Calculated properties

Crystal, Space group, Functional, Result
potassium aurate(III) (KAuO2), "Cmcm, no. 63", PET-MAD-S 1.6+D3(BJ) (machine-learned potential), conventional cell volume (16 atoms) 297.2 Å³; volume per atom 18.57 Å³
NaBe2As2, "I4/mmm, no. 139", r2SCAN+rVV10, cell volume V 171.5 Å³; number of formula units Z 2
EuCd4Zn, "P-62m, no. 189", PBE+U, unit-cell volume (Z = 3) 435.1 Å³
Rb3ScNp2Te6, "C2/m, no. 12", r2SCAN+rVV10, conventional cell volume (24 atoms) 890.2 Å³